DFT results

We ran r²SCAN on ZrCu2Se2S (#12) and found that its static dielectric constant ε0 is 15.

When TiCu2Ag2S4 (#121) is calculated with GGA-PBEsol, the static dielectric constant ε0 is 10.

We ran GGA-PBEsol on CdMg2Se3 (#9) and found that its static dielectric constant ε0 is 8.

When Ti4CdCu3O12 (#204) is calculated with PBE+D3, the static dielectric constant ε0 is 248.

When orthorhombic InGdO3 is calculated with r²SCAN and HSE06, the static dielectric constant ε0 is 27.

We ran r²SCAN+rVV10, with HSE06's ε∞ on TcZn3Mg12Te16 (#217) and found that its static dielectric constant ε0 is 8.

When AlInLi2S2Se2 (#5) is calculated with GGA-PBEsol, the static dielectric constant ε0 is 8.

We ran r²SCAN on In2O3 (Pnma) (remark: doubtful) and found that its static dielectric constant ε0 is 35.

Measurements on ZnGd2BaO5 (Pnma) find a static permittivity of 17.2 (ceramic, at 9.8 GHz). We ran r²SCAN and HSE06 on ZnGd2BaO5 (#62) and found that its static dielectric constant ε0 is 21.

When Na2CsH2F (#71) is calculated with GGA-PBEsol, the static dielectric constant ε0 is 10.

We ran r²SCAN on SbO2F (#9) and found that its static dielectric constant ε0 is 12.

When Ge3Si13 (#1) is calculated with r²SCAN, the static dielectric constant ε0 is 12.

We ran r²SCAN on In2BiSbO8 (#65) and found that its static dielectric constant ε0 is 13.

When Cu2CaO3 (#65) is calculated with r²SCAN and HSE06, the static dielectric constant ε0 is 12.

We ran r²SCAN and HSE06 on T′-Pr2CuO4 (I4/mmm) and found that its static dielectric constant ε0 is 16.

When PbZrBa2O6 (#225) is calculated with GGA-PBEsol, the static dielectric constant ε0 is 50.

When stannite SnBeCu2S4 is calculated with r²SCAN, the static dielectric constant ε0 is 11.

When ZrCaF6 (#12) is calculated with GGA-PBEsol, the static dielectric constant ε0 is 6.

We ran GGA-PBEsol on HfCdCu2Se2Te2 (#42) (+0.5% biaxial strain in the (001) plane) (remark: doubtful) and found that its static dielectric constant ε0 is 14.

When Ca2NI (P63/mmc) (+2% biaxial strain in the (10-10) plane) is calculated with r²SCAN+D3(BJ)-ATM, the static dielectric constant ε0 is 14.

Experimentally, unstrained Li2O (Fm-3m) has a static permittivity of 8.1 (single crystal, 298 K). When anticotunnite Li2O (-1.2% biaxial strain in the (001) plane) is calculated with r²SCAN, the static dielectric constant ε0 is 12.

Experiment gives Sb2S3 (Pnma) a static permittivity of 180 (stibnite, along c, 298 K, eps33, at 1 kHz). We ran r²SCAN and r²SCAN+rVV10 on stibnite Sb2S3 (Pnma) and found that its static dielectric constant ε0 is 68.

We ran r²SCAN on ZnMgTe2 (#115) (-2.25% biaxial strain in the (001) plane) and found that its static dielectric constant ε0 is 9.

Experiment gives Zr3N4 (amorphous) a static permittivity of 36 (film, grown by atomic layer deposition). When spinel Zr3N4 is calculated with r²SCAN, the static dielectric constant ε0 is 88.